Computed values

| compound | space group | functional | distance to the next valence band [eV] |
|---|---|---|---|
| ordered Cs0.5Li0.5Br | P4/nmm, No. 129 | r2SCAN+rVV10 | 0.00 |